{"formula": "CsFH2Sr", "sg": "P4/mmm", "xc": "SOGGA", "lowest optical phonon at the zone centre (negative if imaginary) [cm⁻¹]": 32.60, "mean electronic relative permittivity": 3.073, "long-wavelength refractive index (mean over directions)": 1.753, "birefringence (extraordinary less ordinary index)": -0.016}
{"formula": "2H-GaS", "case": "+3.6% shear, axes [1-100] and [0001]", "xc": "HSE06+D3", "lowest optical phonon at the zone centre (negative if imaginary) [cm⁻¹]": 14.70}
{"formula": "In3Sc3Se8Zr", "sg": "R-3m", "case": "point defect Zr_Sc, in the growth environment that most promotes this defect", "xc": "r2SCAN+rVV10 with HSE06 band edges", "formation energy with Fermi level at valence band top (charge +1) [eV]": 0.30, "formation energy with Fermi level at valence band top (charge 0) [eV]": 0.25}
{"formula": "Na2CeScSe4", "sg": "P2/m", "xc": "r2SCAN+rVV10", "magnetisation [T]": 0.058}
{"formula": "BaHgSe2", "sg": "Pmc21", "case": "point defect Se_Hg, 2b position, fractional coordinates 0.5, 0.35, 0.84", "xc": "HSE06", "remark": "further charges may be stable", "transition level above valence band (+2/+1) [eV]": 0.41, "transition level below conduction band (+2/+1) [eV]": 1.16, "transition level above valence band (+1/0) [eV]": 0.63, "transition level below conduction band (+1/0) [eV]": 0.94, "transition level above valence band (0/-2) [eV]": 1.17, "transition level below conduction band (0/-2) [eV]": 0.39}
{"formula": "F8HfMn2", "sg": "C2/m", "xc": "r2SCAN+U", "mean Bader basin volume (Mn) [Å³]": 10.3, "mean Bader basin volume (Hf) [Å³]": 9.7, "mean Bader basin volume (F) [Å³]": 14.2}
{"formula": "MoNbTe8V2", "sg": "Pmm2", "xc": "r2SCAN+rVV10", "density [g/cm³]": 6.92}
{"formula": "CS2", "sg": "P42/mnm", "case": "at 3 GPa", "xc": "vdW-DF2", "volume [Å³/atom]": 23}
{"formula": "GaN", "case": "C_N–C_N center", "xc": "HSE06", "binding energy (positive if they attract) (C_N(+1) + C_N(+1) → C_N–C_N(+2)) [eV]": 2.43, "binding energy (positive if they attract) (C_N(-1) + C_N(0) → C_N–C_N(-1)) [eV]": 0.43, "binding energy (positive if they attract) (C_N(-1) + C_N(-1) → C_N–C_N(-2)) [eV]": -0.47}
{"formula": "B2Fe5Zr", "sg": "Immm", "xc": "PBEsol", "formation energy [eV/atom]": -0.4}
{"formula": "CGaMoV", "sg": "P63mc", "xc": "r²SCAN", "field gradient Vzz (C) [×10²¹ V/m²]": -0.02}
{"formula": "TlFeBr3", "sg": "Pnma", "xc": "r2SCAN+U+rVV10", "formation energy [eV/atom]": -0.9}
{"formula": "MgNiY", "sg": "C2/m", "xc": "r²SCAN", "interband ε2 (3 eV)": 11, "interband ε2 (5 eV)": 4.8}
{"formula": "NaRbTe5", "sg": "Cm", "xc": "r2SCAN+rVV10", "formation energy [eV/atom]": -0.5}
{"formula": "CMn3Zn", "sg": "Pm-3m", "case": "point defect V_C^{0}, C-rich conditions", "xc": "r²SCAN", "unrelaxed formation energy [eV]": 1.05, "change of net moment [μB]": 1.5}
{"formula": "C4H16Ga2MnN4S4", "sg": "C2/c", "xc": "r2SCAN+rVV10", "gap slope with pressure [meV/GPa]": -75.1, "theoretical gap slope with log volume [eV]": 1.67, "theoretical least direct gap slope with log volume [eV]": 1.62, "log moment slope with log volume": 0.01, "hydrostatic bulk modulus [GPa]": 22.3}